Simulation summary

Calculations on stannous sulfide (SnS) in Cmc21, no. 36 (-3% biaxial strain in the (001) plane) with r²SCAN+rVV10 yield an E_strain of 8.978 meV atom⁻¹ and a ⟨σ∥⟩ (tension positive) of -1.982 GPa.